Simulation summary

Ge4P3 (R-3m) by r2SCAN+rVV10 → free-carrier plasma energy without interband screening 5.52 eV, minimum Drude plasma frequency over polarization directions 3.98 eV, ħω of the lowest plasmon 18.47 eV, localized surface plasmon resonance quality factor −ε_1/ε_2 at 633 nm 0.26, solar-weighted absorptance of an optically thick sample 29 %, luminous transmittance of a 10 nm thick film 6 %